Task: estimate the hybrid DFT (HSE06) result for Mg2ScSbO6 in R3.
Answer: conventional cell volume (hexagonal axes, 30 atoms) 327.9 Å³ and volume per atom 10.93 Å³

Q: What does DFT-PBE give for LuScTaNbO8 in P2?
A: The conventional cell volume (12 atoms) is 147.0 Å³.